orthorhombic ZnGaON in #29, Zn vacancy, in equilibrium with the competing phases the host would decompose into / r2SCAN with HSE06 band edges / E_form (E_F at midgap): 4.40 eV
antifluorite dimagnesium silicide, C on the Si site, Δμ at the growth limit of lowest defect ΔH_f / r2SCAN with HSE06 band edges / E_form (E_F at midgap): 1.66 eV
tetragonal Be2SnGeAs4 in #82, Dy on the Sn site, Δμ at the growth limit of lowest defect ΔH_f / r2SCAN with HSE06 band edges / E_form (E_F at midgap): 2.11 eV
Tb3CuSiSe7 in P63, Al on Si's site, in the growth that favours it most / r2SCAN with HSE06 band edges / E_form (E_F at midgap): -0.14 eV